DFT results

r²SCAN gives Ba7 In13 (P-3m1) an energy above hull (E_hull) of 57 meV per atom, an atomization energy per atom of 2.86 eV per atom, a DOS at E_F of 0.48 per eV per atom, a γ_bare of 22.8 mJ/(mol K²) and a mass density of 6.30 g cm⁻³.
r²SCAN gives Rh1 Te2 Zr6 (P-62m) an energy above hull (E_hull) of 0.0 meV per atom, an atomization energy per atom of 5.64 eV per atom, a DOS at E_F of 0.60 per eV per atom, a γ_bare of 12.78 mJ/(mol K²), a mass density of 7.69 g cm⁻³ and a ΔE_f with SOC of -0.731 eV per atom.
r²SCAN gives Ca3IrGa3 (C2/m) an energy above hull (E_hull) of 36 meV per atom, an atomization energy per atom of 3.72 eV per atom, a DOS at E_F of 0.63 per eV per atom, a γ_bare of 10.50 mJ/(mol K²), a mass density of 5.30 g cm⁻³ and a ΔE_f with SOC of -0.586 eV per atom.
r²SCAN predicts that Ag1 Ti2 Zn1 (P4mm) has an energy above hull (E_hull) of 53 meV per atom, an atomization energy per atom of 3.53 eV per atom, a DOS at E_F of 0.52 per eV per atom, a γ_bare of 4.92 mJ/(mol K²) and a mass density of 6.86 g cm⁻³.
r²SCAN gives NbRh4Pt4 (I4/mmm) an energy above hull (E_hull) of 0.0 meV per atom, an atomization energy per atom of 6.04 eV per atom, a DOS at E_F of 0.79 per eV per atom, a γ_bare of 16.83 mJ/(mol K²), a mass density of 16.09 g cm⁻³ and a ΔE_f with SOC of -0.372 eV per atom.
r²SCAN predicts that InV4Se8 (R-3m) has an energy above hull (E_hull) of 94 meV per atom, an atomization energy per atom of 4.01 eV per atom, a DOS at E_F of 0.40 per eV per atom, a γ_bare of 12.3 mJ/(mol K²) and a mass density of 5.31 g cm⁻³.
r²SCAN predicts that Ni2 Sr2 Zn15 (R-3m) has an energy above hull (E_hull) of 71 meV per atom, an atomization energy per atom of 2.02 eV per atom, a DOS at E_F of 0.30 per eV per atom, a γ_bare of 13.7 mJ/(mol K²) and a mass density of 6.97 g cm⁻³.
r²SCAN predicts that Ca2 Ni3 Pt1 (R-3m) has an energy above hull (E_hull) of 10 meV per atom, an atomization energy per atom of 4.38 eV per atom, a DOS at E_F of 0.73 per eV per atom, a γ_bare of 10.32 mJ/(mol K²), a mass density of 7.84 g cm⁻³ and a ΔE_f with SOC of -0.408 eV per atom.
r2SCAN+rVV10 predicts that Gd1 I2 La1 Si2 (P3m1) has an energy above hull (E_hull) of 9 meV per atom, an atomization energy per atom of 4.73 eV per atom, a DOS at E_F of 0.30 per eV per atom, a γ_bare of 4.26 mJ/(mol K²), a mass density of 5.76 g cm⁻³ and a ΔE_f with SOC of -1.209 eV per atom.
r²SCAN gives Ba1 In6 Pt4 (I-42m) an energy above hull (E_hull) of 25 meV per atom, an atomization energy per atom of 4.24 eV per atom, a DOS at E_F of 0.35 per eV per atom, a γ_bare of 9.0 mJ/(mol K²), a mass density of 10.55 g cm⁻³ and a ΔE_f with SOC of -0.658 eV per atom.
r²SCAN predicts that Ge1 Hf1 Rh2 (Cmcm) has an energy above hull (E_hull) of 48 meV per atom, an atomization energy per atom of 6.14 eV per atom, a DOS at E_F of 0.50 per eV per atom, a γ_bare of 4.76 mJ/(mol K²), a mass density of 12.01 g cm⁻³ and a ΔE_f with SOC of -0.861 eV per atom.
r²SCAN predicts that Ir3 O16 Ru1 Sr8 (I-4) has an energy above hull (E_hull) of 3 meV per atom, an atomization energy per atom of 5.36 eV per atom, a DOS at E_F of 0.04 per eV per atom, a γ_bare of 2.8 mJ/(mol K²), a mass density of 7.01 g cm⁻³ and a ΔE_f with SOC of -2.254 eV per atom.
r²SCAN gives Ca2 Pt1 Sr1 Y1 (P4/mmm) an energy above hull (E_hull) of 84 meV per atom, an atomization energy per atom of 3.63 eV per atom, a DOS at E_F of 0.59 per eV per atom, a γ_bare of 6.95 mJ/(mol K²), a mass density of 4.13 g cm⁻³ and a ΔE_f with SOC of -0.459 eV per atom.
r²SCAN predicts that Ca2 Pd2 Y1 (P4/mbm) has an energy above hull (E_hull) of 83 meV per atom, an atomization energy per atom of 3.91 eV per atom, a DOS at E_F of 0.64 per eV per atom, a γ_bare of 7.60 mJ/(mol K²) and a mass density of 5.11 g cm⁻³.
r²SCAN gives Pt1 Ru1 Ti1 Zn1 (F-43m) an energy above hull (E_hull) of 0.0 meV per atom, an atomization energy per atom of 5.28 eV per atom, a DOS at E_F of 0.09 per eV per atom, a γ_bare of 0.84 mJ/(mol K²), a mass density of 12 g cm⁻³ and a ΔE_f with SOC of -0.738 eV per atom.
r²SCAN predicts that Ge6 Ir7 Ti4 (Im-3m) has an energy above hull (E_hull) of 30 meV per atom, an atomization energy per atom of 6.05 eV per atom, a DOS at E_F of 0.27 per eV per atom, a γ_bare of 10.9 mJ/(mol K²), a mass density of 12.71 g cm⁻³ and a ΔE_f with SOC of -0.626 eV per atom.